LaAuGe (space group P-6m2, no. 187) by PBEsol -> volume of the conventional unit cell (3 atoms) 69.77 Å³, volume per atom 23.26 Å³